DFT results

According to DFT (r2SCAN), hexagonal La2Ti3O9 in P6_3/m, #176 has a mean Bader effective charge QB of La of 2.24 e, a mean Bader effective charge QB of Ti of 2.23 e and a mean Bader effective charge QB of O of -1.24 e.

According to r2SCAN+rVV10, monoclinic C2H6Cd in P2_1/c, #14 has a mean Bader effective charge QB of Cd of 0.78 e, a mean Bader effective charge QB of C of -0.38 e and a mean Bader effective charge QB of H of 0.00 e.

At the DFT (r2SCAN) level, orthorhombic Ba3H5Cl in Cmcm, #63 shows a mean Bader effective charge QB of Ba of 1.47 e, a mean Bader effective charge QB of H of -0.71 e and a mean Bader effective charge QB of Cl of -0.84 e.

According to DFT (r2SCAN), cubic RhAg7 in Fm-3m, #225 has a mean Bader effective charge QB of Rh of -0.26 e and a mean Bader effective charge QB of Ag of 0.04 e.

According to DFT (r2SCAN), tetragonal Li3B5O8(OH)2 in P4_12_12, #92 has a mean Bader effective charge QB of Li of 0.91 e, a mean Bader effective charge QB of H of 0.61 e, a mean Bader effective charge QB of B of 2.43 e and a mean Bader effective charge QB of O of -1.61 e.

At the DFT (r2SCAN) level, tetragonal Cs4Cd3F10 in I4/mmm, #139 shows a mean Bader effective charge QB of Cs of 0.91 e, a mean Bader effective charge QB of Cd of 1.49 e and a mean Bader effective charge QB of F of -0.81 e.

According to DFT (r2SCAN), orthorhombic ScHf2Rh in Immm, #71 has a mean Bader effective charge QB of Sc of 1.46 e, a mean Bader effective charge QB of Hf of 0.40 e and a mean Bader effective charge QB of Rh of -2.26 e.

According to DFT (r2SCAN), Y6C2O2N in C2/m has a mean Bader effective charge QB of Y of 1.72 e, a mean Bader effective charge QB of C of -2.32 e, a mean Bader effective charge QB of O of -1.55 e and a mean Bader effective charge QB of N of -2.01 e.

At the DFT (r2SCAN) level, EuSbO2Br in Cmcm shows a mean Bader effective charge QB of Eu of 1.60 e, a mean Bader effective charge QB of Sb of 1.87 e, a mean Bader effective charge QB of O of -1.34 e and a mean Bader effective charge QB of Br of -0.79 e.

According to DFT (r2SCAN), orthorhombic Sc3Se in Cmcm, #63 has a mean Bader effective charge QB of Sc of 0.61 e and a mean Bader effective charge QB of Se of -1.82 e.

At the DFT (r2SCAN) level, rhombohedral Sr7CaRh2O12 in R32, #155 shows a mean Bader effective charge QB of Sr of 1.57 e, a mean Bader effective charge QB of Ca of 1.51 e, a mean Bader effective charge QB of Rh of 1.46 e and a mean Bader effective charge QB of O of -1.29 e.

According to DFT (r2SCAN), Sr2Au4GaSn3 in P-4m2 has a mean Bader effective charge QB of Sr of 1.45 e, a mean Bader effective charge QB of Au of -1.03 e, a mean Bader effective charge QB of Ga of 0.29 e and a mean Bader effective charge QB of Sn of 0.32 e.

According to DFT (r2SCAN), HfRh6Zn5 in Cmmm has a mean Bader effective charge QB of Hf of 1.75 e, a mean Bader effective charge QB of Rh of -0.64 e and a mean Bader effective charge QB of Zn of 0.42 e.

At the DFT (r2SCAN) level, orthorhombic Fe3IrPt4 in Pmma, #51 shows a mean Bader effective charge QB of Fe of 0.82 e, a mean Bader effective charge QB of Ir of -0.19 e and a mean Bader effective charge QB of Pt of -0.57 e.

According to r2SCAN+U, monoclinic Zn2FeSbO6 in P2_1/m, #11 has a mean Bader effective charge QB of Zn of 1.36 e, a mean Bader effective charge QB of Fe of 1.97 e, a mean Bader effective charge QB of Sb of 3.05 e and a mean Bader effective charge QB of O of -1.29 e.

At the DFT (r2SCAN) level, rhombohedral Nb2MnGa3 in R-3m, #166 shows a mean Bader effective charge QB of Nb of 0.67 e, a mean Bader effective charge QB of Mn of 0.05 e and a mean Bader effective charge QB of Ga of -0.46 e.